DFT results

Co3Pd2Ge3 (P3m1, #156) by HSE03 => net magnetic moment μ 0.63 μB per atom
CsMn2P2 (I4/mmm, #139) by r2SCAN meta-GGA => net magnetic moment μ 0.00 μB per atom
Zr3Bi (P4/mmm, #123) by r2SCAN meta-GGA => net magnetic moment μ 0.00 μB per atom
Na2Au2PuSe4 (C2/m, #12) by r2SCAN meta-GGA => net magnetic moment μ 0.00 μB per atom
Ba26ScO26N (I4mm, #107) by r2SCAN0 => net magnetic moment μ 0.00 μB per atom
Fe4Co4PtNi (Amm2) by v2-sregTM => net magnetic moment μ 1.82 μB per atom
Ac2PuO6 (Pnnm, #58) by r2SCAN meta-GGA => net magnetic moment μ 0.22 μB per atom
BiMnS2Br (C2/m, #12) by r2SCAN meta-GGA => net magnetic moment μ 0.00 μB per atom
TlCuTiF6 (P-31c, #163) by r2SCAN meta-GGA => net magnetic moment μ 0.00 μB per atom
BaB4O7 (barium tetraborate) (Pmn21, #31) by r2SCAN meta-GGA => net magnetic moment μ 0.00 μB per atom
MnFe3 (Fm-3m) by r2SCAN meta-GGA => net magnetic moment μ 2.92 μB per atom
La4InSnO (Cmcm, #63) by r2SCAN meta-GGA => net magnetic moment μ 0.07 μB per atom
NaMg15Zn15GaTe32 (P1, #1) by HSEsol => net magnetic moment μ 0.00 μB per atom
PbTi2Si2O(PO4)6 (R-3) by r2SCAN+U+rVV10 => net magnetic moment μ 0.00 μB per atom
Gd10Lu3Sc3O24 (R3, #146) by r2SCAN meta-GGA (remark: the magnetic order is undecided) => net magnetic moment μ 0.35 μB per atom
Mn3Co2Ni7 (Pmmm, #47) by DFT (PBEsol) => net magnetic moment μ 1.13 μB per atom